With r2SCAN+rVV10, we obtain for the (001) surface of ordered InSb0.5As0.5 (I-42d, No. 122) (outermost layer half a plane of In, subsurface SbAs) a mean tensile surface stress (τ11 + τ22)/2 of 0.5 N/m.
Calculations on cubic YPt3(100) on a cubic TiC(100) substrate with r2SCAN+rVV10 yield a separation work of 3.20 J/m², a shortest interatomic distance across the interface of 2.03 angstrom and a contact potential difference V_CPD of 0.60 eV.